Calculated properties

## Hf2Pt9Sn (space group P4/mmm)
r2SCAN meta-GGA results
bulk modulus B_0: 237 GPa

## 1T-TaS₂, (0001) in-plane biaxial strain of -1.2%
rVV10 results
lowest zone-center optical phonon frequency (negative if imaginary): 211.4 cm^-1